Simulation summary

SevenNet-l3i5 (machine-learned potential) predicts that Au<sub>2</sub>Ag<sub>2</sub>Ga [No. 127] has an energy per atom referenced to the C2/c structure of 34.98 meV/atom.